First-principles data

Within r2SCAN, monoclinic CoRhS<sub>4</sub> (cobalt rhodium sulfide) (P2<sub>1</sub>/c, monoclinic) is found to have a net moment of 2.00 μB/formula unit. cubic Ca<sub>2</sub>TiMnO<sub>6</sub> (calcium titanium manganese oxide) (Fm-3m, cubic) was studied in PBE (remark: not the ground state), where its net moment equals 3.0 μB/formula unit. Within optPBE-vdW, tetragonal CrPt<sub>6</sub>P (chromium platinum phosphide) (P4/mmm, tetragonal) (remark: another spin order may be lower) is found to have a net moment of 3.86 μB/formula unit. Fe13CoIr2 (P4/mmm) was studied in LDA (remark: another spin order may be lower), where its net moment equals 34.99 μB/formula unit. tetragonal Co-Ni-Ga compound CoNi<sub>2</sub>Ga (P4/mmm, tetragonal) was studied in SCAN+rVV10, where its net moment equals 2.13 μB/formula unit. orthorhombic Al<sub>8</sub>SiO<sub>14</sub> (Pmc2<sub>1</sub>, orthorhombic) was studied in r2SCAN, where its net moment equals 0.00 μB/formula unit. lithium cobalt arsenate (I4̄2d, No. 122) was studied in r2SCAN+U, where its net moment equals 0.00 μB/formula unit. Within HSE06, orthorhombic Fe-Pt-Ni compound FePtNi<sub>14</sub> (Amm2, orthorhombic) (remark: another spin order may be lower) is found to have a net moment of 15.18 μB/formula unit. Within r2SCAN, cubic Y<sub>3</sub>Ru<sub>2</sub>ZnN (yttrium ruthenium zinc nitride) (Fd-3m, cubic) is found to have a net moment of 0.00 μB/formula unit. WRu4Ga3 (Im-3m) was studied in r2SCAN, where its net moment equals 0.00 μB/formula unit. Within r2SCAN, cubic Sr-Tl compound SrTl (Pm-3m, cubic) is found to have a net moment of 0.00 μB/formula unit. Within r2SCAN, orthorhombic Nd-Ni-In compound Nd<sub>5</sub>Ni<sub>6</sub>In<sub>11</sub> (Cmmm, orthorhombic) (remark: 4f moments left out) is found to have a net moment of 0.00 μB/formula unit.